| formula | symmetry | method | result |
|---|---|---|---|
| Ag1 C1 N1 S1 | P21/m | vdW-DF2 | volume of the conventional unit cell (8 atoms) 170.6 Å³ |
| Co5 Fe1 | Cmmm | r2SCAN | cell volume V 131.4 Å³; number of formula units Z 2 |
| As2 Ga5 P3 | I-4m2 | PET-OMAD-S+D3(BJ) (machine-learned potential) | cell volume 409.7 Å³; number of formula units Z 2 |
| In5 Rh3 Sn2 | Fmmm | r2SCAN | volume of the conventional unit cell 1662 Å³; number of atoms in the cell 80 |
| F6 N1 S2 Sb1 | C2/m | rVV10 | cell volume 329.6 Å³; number of formula units Z 2 |
| C1 Ge1 Pb1 Sn1 | R3m | PBEsol | unit cell volume (hexagonal axes, Z = 3) 280.3 Å³; volume per atom 23.36 Å³ |
| La6UO12 | R-3 | r2SCAN | unit cell volume (hexagonal axes) 950.2 Å³; number of atoms in the cell 57; volume per atom 16.67 Å³ |
| Cd4 Se1 Te4 Zn1 | Cm | Stillinger-Weber (force field) | volume of the unit cell 629.3 Å³; number of atoms in the cell 20 |
| C1 N1 | Pnnm | r2SCAN | conventional cell volume (8 atoms) 49.34 Å³ |
| Mg1 N4 Ni1 Th2 | Pmm2 | HSE06 | conventional cell volume 119.2 Å³; number of formula units Z 1 |
| C1 Sn7 | Amm2 | PBE+SOC | cell volume 505.9 Å³; number of atoms in the cell 16 |
| La2 Pd2 Sn1 | Immm | r2SCAN | volume of the conventional unit cell 244.5 Å³; number of atoms in the cell 10 |